First-principles data

Compound	Space group	Case	Method	Remark	Result
hexagonal La₂O₃	-	N replacing O paired with Y replacing La (N_O–Y_La)	HSE06	-	net spin moment at charge 0 1 Bohr magnetons; net spin moment at charge -1 0 Bohr magnetons
alpha-quartz SiO₂	-	Si vacancy paired with the Li interstitial (V_Si–Liᵢ)	HSE06	the host may rearrange around v_Si–Li_i(-1)	net spin moment at charge -1 0 Bohr magnetons
zinc-blende GaAs	#216	H interstitial paired with the H interstitial (Hᵢ–Hᵢ)	HSE06	-	net spin moment at charge 0 0 Bohr magnetons
bixbyite In₂O₃	#206	Hf replacing In paired with the In vacancy (Hf_In–V_In)	HSE06	Hf_In–v_In(+2) can rearrange into a lower defect; the host may rearrange around Hf_In–v_In(+2)	net spin moment at charge +2 2 Bohr magnetons